Sb2SSe2, two-dimensional structure, parallel bilayer, Se-on-S stacking by PET-OMAD-S+D3(BJ) (machine-learned potential) -> binding energy of the two layers 0.634 J/m²
boron monoselenide (BSe), two-dimensional structure, 180°-twisted bilayer with Se in the hollow position by rVV10 -> binding energy of the two layers 0.334 J/m²
In2O, sheet, two layers, parallel, In over O by rev-vdW-DF2 (remark: doubtful) -> binding energy of the two layers 0.342 J/m²